## orthorhombic AcCm₃N₄ (space group Amm2)
HSE06 results
calculated band gap in one spin channel: 1.84 eV

## CaAg2F5 (space group Pbcn)
HSE06 results
calculated band gap in one spin channel: 4.39 eV

## monoclinic Mn₂RuSe₄ (space group C2/m)
HSE06 results
calculated band gap in one spin channel: 1.30 eV

## cubic NiPS (space group P2₁3)
HSE06 results
calculated band gap in one spin channel: 2.42 eV

## monoclinic Sr₂Ca₂CuCo₃O₁₂ (space group Pm)
HSE06 results
calculated band gap in one spin channel: 0.90 eV

## triclinic CsPb₂MnBr₈ (space group P1̄)
HSE06 results
calculated band gap in one spin channel: 3.94 eV

## rhombohedral Fe₃Nb(PO₄)₆ (space group R3)
HSE06 results
calculated band gap in one spin channel: 3.99 eV

## monoclinic Na₄HoNp₃N₈ (space group C2/m)
HSE06 results
remark: 4f levels left out
calculated band gap in one spin channel: 2.22 eV

## MnH2Se2 (space group C2/m)
HSE06 results
calculated band gap in one spin channel: 1.61 eV

## monoclinic K₃Li₂F₇ (space group P2/m)
HSE06 results
calculated band gap in one spin channel: 8.95 eV

## Ag2MnBr6 (space group Pnnm)
HSE06 results
calculated band gap in one spin channel: 4.29 eV

## tetragonal Fr₄PtO₄ (space group I4/m)
HSE06 results
calculated band gap in one spin channel: 3.24 eV